MgHfCo2 [P4/mmm] by r2SCAN + SOC => orbital contribution to the Co magnetic moment with spins oriented along the c axis 0.051 Bohr magnetons, orbital magnetic moment of cobalt with spins along the a axis 0.050 Bohr magnetons
RbMnBi [P4/nmm] by r2SCAN + SOC => orbital contribution to the Mn magnetic moment with spins oriented along the c axis 0.070 Bohr magnetons
C24H24Cl6Cu2N4O8 [P-1] by r2SCAN + SOC => orbital moment μL of Cu with magnetisation parallel to [4 3 −4] 0.025 Bohr magnetons, orbital moment μL of Cu for spins parallel to [−0.71 1 0.06] 0.026 Bohr magnetons
Sc3CoPd2 [P4/mmm] by r2SCAN + SOC => orbital contribution to the Co magnetic moment with spins oriented along the c axis 0.044 Bohr magnetons, orbital contribution to the Pd magnetic moment with spins oriented along the c axis 0.001 Bohr magnetons, orbital magnetic moment of cobalt with spins along the a axis 0.048 Bohr magnetons, orbital magnetic moment of palladium with spins along the a axis 0.005 Bohr magnetons
V4Ru5Pd [P4/mmm] by r2SCAN + SOC => orbital contribution to the Pd magnetic moment with spins oriented along the c axis 0.005 Bohr magnetons, orbital magnetic moment of palladium with spins along the a axis 0.006 Bohr magnetons
Ca2NiRh4As3 [P-4m2] by r2SCAN + SOC => orbital contribution to the Ni magnetic moment with spins oriented along the c axis 0.048 Bohr magnetons, orbital magnetic moment of nickel with spins along the a axis 0.072 Bohr magnetons
SrMnFeP2 [I-4m2] by r2SCAN + SOC => orbital magnetic moment of iron with spins along the a axis 0.079 Bohr magnetons
YTaFe [P4/nmm] by r2SCAN + SOC => orbital contribution to the Y magnetic moment with spins oriented along the c axis -0.001 Bohr magnetons, orbital contribution to the Fe magnetic moment with spins oriented along the c axis 0.044 Bohr magnetons, orbital magnetic moment of iron with spins along the a axis 0.031 Bohr magnetons